First-principles data

Al7P2As3Sb2 (R3m) by DFT-HSE06 → cell volume (hexagonal axes, Z = 3) 1004 Å³
hexagonal BrHIK (P6$_{3}$mc) by r2SCAN+D3(BJ) → cell volume (8 atoms) 317.9 Å³
orthorhombic CoLa$_{2}$Mg$_{4}$Pt (Amm2) by DFT-r2SCAN → cell volume (16 atoms) 374.7 Å³, volume per atom 23.42 Å³
monoclinic PdSc$_{2}$Si$_{2}$ (C2/m) by DFT-r2SCAN → cell volume (20 atoms) 345.4 Å³
rhombohedral AlCr$_{4}$ (R$\bar{3}$m) by DFT-r2SCAN → cell volume (hexagonal axes) 198.2 Å³, number of formula units Z 3, volume per atom 13.21 Å³
tetragonal AlAuLa$_{4}$ (P4/mmm) by DFT-PBEsol → cell volume 165.7 Å³, number of atoms in the cell 6
orthorhombic CoFe (Cmme) by DFT-PBE → cell volume 91.15 Å³, number of atoms in the cell 8
TiMnFe2Sb2 (Pmm2) by DFT-PBE → cell volume (Z = 1) 104.9 Å³
orthorhombic IrPSe (Pca2$_{1}$) by HSE06+D3 → cell volume 189.1 Å³, number of formula units Z 4, volume per atom 15.76 Å³
hexagonal rubidium dibromoiodate (P6$_{3}$/mmc) by vdW-DF3-opt1 → cell volume 408.7 Å³, number of formula units Z 2
ZrPS (P4/nmm) by DFT-r2SCAN → cell volume 102.2 Å³, number of formula units Z 2
monoclinic SSe$_{3}$SnZn$_{2}$ (Cm) by DFT-HSE06 → cell volume (14 atoms) 350.3 Å³
LaCoSnN (P4/nmm) by DFT-r2SCAN → cell volume 147.6 Å³, number of formula units Z 2
rhombohedral Ca$_{3}$Ge$_{2}$Ni$_{7}$ (R$\bar{3}$m) by DFT-r2SCAN → cell volume (hexagonal axes, Z = 3) 541.6 Å³
tetragonal B$_{4}$MnNb$_{5}$Ru$_{10}$ (P4/m) by DFT-r2SCAN → cell volume (20 atoms) 260.6 Å³
monoclinic AgBaS$_{3}$Y (C2/m) by DFT-r2SCAN → cell volume (24 atoms) 594.7 Å³
monoclinic La$_{8}$P$_{4}$SSe$_{2}$ (C2/m) by HSEsol → cell volume (Z = 2) 846.6 Å³
sphalerite-type cadmium(II) telluride by DFT (LDA) → cell volume 263.2 Å³, number of formula units Z 4
K2NiF4-type potassium tetrafluorocobaltate(II) by PET-OMat-S (machine-learned potential) → cell volume 225.5 Å³, number of formula units Z 2
tetragonal AuNa$_{2}$O$_{4}$P (I$\bar{4}$2m) by DFT-PBEsol → cell volume (16 atoms) 219.3 Å³
cubic trilithium arsenide (Fm$\bar{3}$m) by DFT (LDA) → cell volume 213.2 Å³, number of formula units Z 4, volume per atom 13.32 Å³
cubic ReSTe (F$\bar{4}$3m) by DFT-r2SCAN → cell volume 1041 Å³, number of formula units Z 16
orthorhombic BaCaMnSe$_{3}$ (Cmcm) by r2SCAN+rVV10 → cell volume (24 atoms) 659.8 Å³, volume per atom 27.49 Å³
cubic Re$_{3}$Si (Pm$\bar{3}$n) by MACE-MPA-0 (machine-learned potential) → cell volume 113.3 Å³, number of formula units Z 2